Calculated properties

With r²SCAN, we obtain for the 119Sn Mössbauer parameters of SnNiSm2O6 in P2_1/c an isomer shift against CaSnO3 or SnO2 (Sn) of 0.19 mm/s, a quadrupole splitting (Sn) of 0.21 mm/s, a field gradient Vzz (Sn) of -2.29 ×10²¹ V/m² and a field gradient's asymmetry (Sn) of 0.75.